DFT results

PBEsol run on Cd6ZnS7 (cadmium zinc sulfide) in R3m finished: unit cell volume (hexagonal axes, 42 atoms) = 1003 Å³